Computed values

monoclinic CuNH2 (P2_1/m, monoclinic); r2SCAN+rVV10; formation energy: -0.1 eV per atom
tetragonal BaAu2F8 (I422, tetragonal); r2SCAN; shear modulus: 9 GPa; Young's modulus: 25 GPa
orthorhombic CaSiO3 (Imma, orthorhombic); r2SCAN; formation energy: -3.1 eV per atom; vs expt.: CaSiO3 (wollastonite, P-1): formation enthalpy = -1631.5 kJ/mol (298 K, assessed for consistency with phase equilibria)
ZnSiN2 (P3m1), +2% biaxial strain in the (0001) plane, other dimensions held; PBEsol+U; electron effective mass: 0.25 electron masses